DFT results

With DFT-r2SCAN, we obtain for YFe$_4$Co$_4$Ni$_4$ (space group I4/mmm) an excess volume of the spin-polarised over the non-spin-polarised state of 7.13 % and a degree of lattice deformation between the magnetic and nonmagnetic structures of 1.64 %.